First-principles data

Task: estimate the r2SCAN+rVV10 result for ScSeI (#156).
Answer: total magnetic moment 0.00 μB per formula unit

Task: estimate the PBE+D3 result for D022 VPt3 (I4/mmm) (remark: in its own antiferromagnetic order).
Answer: net magnetic moment 0.00 μB per formula unit